Simulation summary

Task: estimate the r²SCAN+rVV10 result for CsNa2Bi [Fm-3m].
Answer: volume of the unit cell 537.8 Å³ and number of atoms in the cell 16

Task: estimate the PET-OMat-S (machine-learned potential) result for CdSnGe2P4 [I-4].
Answer: unit cell volume 387.4 Å³ and number of formula units Z 2

Q: What does r2SCAN give for LiBiBr4 [C2/m]?
A: The unit cell volume (Z = 2) is 381.8 Å³.

Q: What does r²SCAN+rVV10 give for InAuCu2Sn8 [I4/mmm]?
A: The unit cell volume is 590.1 Å³, the number of formula units Z is 2 and the volume per atom is 24.59 Å³.

Q: What does r2SCAN give for Ti6ON2 [P-31m]?
A: The cell volume V is 109.4 Å³ and the number of formula units Z is 1.

Task: estimate the r²SCAN+rVV10 result for 2H-VTe2 [P6_3/mmc].
Answer: cell volume (6 atoms) 156.9 Å³

Q: What does SevenNet-l3i5+D3(BJ) (machine-learned potential) give for ScCdInO4 [R3m]?
A: The unit cell volume (hexagonal axes) is 293.1 Å³ and the number of atoms in the cell is 21.

Task: estimate the PET-MAD-S 1.6 (machine-learned potential) result for cubic MgZrF6.
Answer: unit cell volume 508.8 Å³, number of formula units Z 4 and volume per atom 15.90 Å³

Task: estimate the PBE result for NaLi7O4 [P-43m].
Answer: volume of the unit cell 109.4 Å³, number of formula units Z 1 and volume per atom 9.115 Å³

Task: estimate the PBEsol result for Ag3Ir [P-6m2].
Answer: volume of the conventional unit cell 63.19 Å³ and number of atoms in the cell 4

Task: estimate the SevenNet-l3i5 (machine-learned potential) result for FeCoPt6 [P4mm].
Answer: conventional cell volume (8 atoms) 116.6 Å³

Q: What does SevenNet-l3i5+D3(BJ) (machine-learned potential) give for B1 SrSe?
A: The unit-cell volume (8 atoms) is 240.6 Å³.

Task: estimate the r2SCAN result for NaCuV2O6 [I222].
Answer: unit cell volume (40 atoms) 397.6 Å³

Q: What does MACE-MPA-0 (machine-learned potential) give for delta-TaN [Fm-3m]?
A: The unit cell volume (8 atoms) is 87.98 Å³.

Q: What does PBEsol give for ordered Ta0.5Nb0.5N [Pmma]?
A: The unit-cell volume is 83.48 Å³, the number of atoms in the cell is 8 and the volume per atom is 10.43 Å³.

Task: estimate the rVV10 result for P2Te2S [R-3m].
Answer: cell volume (hexagonal axes, Z = 3) 366.5 Å³

Task: estimate the r2SCAN result for HoPS [Pnma].
Answer: unit-cell volume (Z = 8) 469.4 Å³

Task: estimate the r2SCAN result for Sr10MgRu4O20 [I4/m].
Answer: unit cell volume 959.0 Å³ and number of formula units Z 2

Task: estimate the PW91 result for PbSrSn2O6 [Fm-3m].
Answer: volume of the unit cell (Z = 4) 556.9 Å³

Task: estimate the LDA result for Ru7Al [Fmm2].
Answer: unit cell volume (32 atoms) 420.8 Å³ and volume per atom 13.15 Å³

Task: estimate the r²SCAN+rVV10 result for MgRhH2 [P4/mmm].
Answer: unit-cell volume 36.68 Å³ and number of formula units Z 1

Task: estimate the r2SCAN result for CoFeRhS4 [P4_122].
Answer: cell volume (Z = 4) 475.7 Å³

Task: estimate the PBEsol+D3(BJ) result for NaScOsH6 [F-43m].
Answer: volume of the unit cell (Z = 4) 291.6 Å³ and volume per atom 8.100 Å³

Q: What does HSE06 give for GeSn2Si [Cm]?
A: The volume of the unit cell (16 atoms) is 472.1 Å³.